## Ba5Zn3O (P4/nmm), (001) surface
r²SCAN results
remark: on the BaO side of (001), N next to Ba, H to Ba and O
dissociation barrier of adsorbed NH3 (r2SCAN): 0.19 eV
E_TS(NH3 dissociation, r²SCAN): -0.33 eV

## Ca9Sn3O2 (P-3m1), (01-12) surface
r²SCAN results
remark: on (01−12), N next to Ca, H to Ca and O
dissociation barrier of adsorbed NH3 (r2SCAN): 0.49 eV
E_TS(NH3 dissociation, r²SCAN): -0.394 eV